Computed values

Compound, Symmetry, Functional, Result
MoN2Zr, P4/mmm, PET-OMAD-S (machine-learned potential), unit cell volume (Z = 1) 42.96 Å³
Hf6In2N, P-3m1, r2SCAN+SOC, unit cell volume 175.2 Å³; number of atoms in the cell 9; volume per atom 19.46 Å³
CdPb2Sn2Te5, R-3m, r2SCAN+rVV10, unit cell volume (hexagonal axes) 954.6 Å³; number of formula units Z 3; volume per atom 31.82 Å³
Au2Ba4O8Sr, I4/mmm, DFT (LDA), unit cell volume (Z = 2) 483.0 Å³
BrCl (bromine monochloride), Cmcm, PET-MAD-S 1.6+D3(BJ) (machine-learned potential), unit cell volume (8 atoms) 227.9 Å³; volume per atom 28.49 Å³
Ag8In3Sn, R3m, DFT-HSE06, "unit cell volume (hexagonal axes, 36 atoms) 737.6 Å³"
NNiOSc, Pmmm, DFT-PBEsol, unit cell volume 39.87 Å³; number of formula units Z 1; volume per atom 9.968 Å³
zinc-blende manganese mononitride, -, HISS, unit cell volume (8 atoms) 77.95 Å³
AuSiTa2, P4/mmm, HSEsol, unit cell volume (4 atoms) 63.19 Å³; volume per atom 15.80 Å³
AsCu3O6Zn2, R-3c, DFT-r2SCAN, unit cell volume (hexagonal axes) 802.8 Å³; number of formula units Z 6; volume per atom 11.15 Å³
CHf3N3V, I4mm, PET-OMat-S (machine-learned potential), unit cell volume 182.1 Å³; number of atoms in the cell 16; volume per atom 11.38 Å³
Be2Cl6CsNa, P1, r2SCAN+rVV10, unit cell volume (20 atoms) 514.2 Å³; volume per atom 25.71 Å³